Calculated properties

Formula	Space group	Method	Result
SrPdC$_4$	P6/mmm	r2SCAN, harmonic	r2SCAN ratio of the top to the bottom of the first phonon gap (1 if gapless) 1; zero-point energy (r2SCAN) 117.3 meV per atom; S$_{vib}$(298 K, r2SCAN) 127.2 J/(mol K)
Nb$_{12}$NiGa$_3$	Pmmm	r²SCAN	formation energy relative to the convex hull 48 meV per atom; atomisation energy per atom 5.84 eV per atom; Fermi-level density of states 1.14 per eV per atom; band-structure Sommerfeld coefficient γ$_{band}$ 42.9 mJ/(mol K²); volumetric mass density 8.46 g/cm3